Formula, Symmetry, Method, Mean atomic volume [Å³ per atom]
Y2SbO5, "C2, monoclinic", r²SCAN+rVV10, 13.6